Crystal & Symmetry & Method & Remark & Result \\
\hline
CuTi$_2$ & Fmmm & LDA (VWN) & - & DOS within ~0.4 eV of E$_F$ 0.833 states/eV per atom \\
RhHgCsCl$_6$ & P312 & r2SCAN+rVV10 & - & nearest-neighbour Rh–Cl distance 2.34 Å; nearest-neighbour Hg–Cl distance 2.68 Å; nearest-neighbour Cs–Cl distance 3.41 Å \\
PtNi2Si3 & P4/mmm & BEEF-vdW & without LO-TO splitting & ω$_{max}$(Γ) 320 cm-1 \\
Co3Ni2 & R-3m & r²SCAN & - & imaginary part of the interband dielectric function at 0.5 eV 63; imaginary part of the interband dielectric function at 0.75 eV 51; imaginary part of the interband dielectric function at 1 eV 39; imaginary part of the interband dielectric function at 1.25 eV 29; imaginary part of the interband dielectric function at 1.5 eV 25; imaginary part of the interband dielectric function at 2 eV 20 \\